DFT-PBE run on YZrOs4 (P-3m1) finished: magnetic moment = 0.00 μB/formula unit
DFT-r2SCAN run on LaRhIn (P-62m) finished: magnetic moment = 0.00 μB/formula unit
DFT-r2SCAN run on RbCu5Se3 (Pmma) finished: magnetic moment = 0.00 μB/formula unit
r²SCAN+rVV10 run on PbBi2HgTe5 (R3m) finished: magnetic moment = 0.00 μB/formula unit
PW91 run on CoNi3V8 (Pm-3m) finished: magnetic moment = 0.00 μB/formula unit
DFT-PBE run on RuBe (Pm-3m) finished: magnetic moment = 0.00 μB/formula unit
DFT-r2SCAN run on YMgH6 (P4/mmm) finished: magnetic moment = 0.00 μB/formula unit
DFT-r2SCAN run on Ca5LaMg4 (P4/mmm) finished: magnetic moment = 0.00 μB/formula unit
DFT-r2SCAN run on Cs4RbSiBiAs2 (P2_1/m) finished: magnetic moment = 0.00 μB/formula unit
r²SCAN+U run on CoNbF6 (P-1) finished: magnetic moment = 0.00 μB/formula unit
DFT-r2SCAN run on Li3NpTi2S6 (P-1) finished: magnetic moment = 6.0 μB/formula unit
DFT-r2SCAN run on Cs2ThF6 (P-3) finished: magnetic moment = 0.00 μB/formula unit
DFT-HSE06 run on VSTe (I2_12_12_1) (remark: another spin order may be lower) finished: magnetic moment = 1.00 μB/formula unit
DFT-r2SCAN run on Mn2RuGa (F-43m) finished: magnetic moment = 0.00 μB/formula unit
DFT-PBEsol run on CrAsS2 (C2/m) (remark: doubtful: it relaxed to a cell whose proportions differ from the given one's by over 8%) finished: magnetic moment = 0.00 μB/formula unit
DFT-r2SCAN run on Co7Al (Fm-3m) finished: magnetic moment = 11.66 μB/formula unit
DFT-r2SCAN run on KPt3Ga2 (P6/mmm) finished: magnetic moment = 0.00 μB/formula unit
DFT-r2SCAN run on MgAl2SiN4 (Pc) finished: magnetic moment = 0.00 μB/formula unit
revPBE+D3 run on spinel LiTi2O4 (Fd-3m) finished: magnetic moment = 0.00 μB/formula unit
DFT-r2SCAN run on CaPt4Ga2 (I4/mmm) finished: magnetic moment = 0.00 μB/formula unit
DFT-r2SCAN run on SrGa2 (P6/mmm) finished: magnetic moment = 0.00 μB/formula unit
DFT-HSE06 run on TiS2 (I-42d) finished: magnetic moment = 0.00 μB/formula unit
DFT-r2SCAN run on Ta3Zn3N (Fd-3m) finished: magnetic moment = 0.00 μB/formula unit
DFT-r2SCAN run on MgAs2O6 (P-31m) finished: magnetic moment = 0.00 μB/formula unit